First-principles data

Formula & Space group & Functional & Long-wavelength limit of the optical refractive index n$_∞$ & High-frequency dielectric constant & Real part of the complex refractive index at 589 nm & Birefringence Δn at long wavelengths & Birefringence (λ = 589 nm) & Absorption threshold for vertical transitions at α = 1 μm⁻¹ [eV] \\
\hline
triclinic Co$_5$NiO$_{12}$ & P$\bar{1}$ & r²SCAN+U+rVV10 shifted to the HSE06 gap & 2.92 & 8.50 & 3.34 & 0.707 & 0.916 & 2.44 \\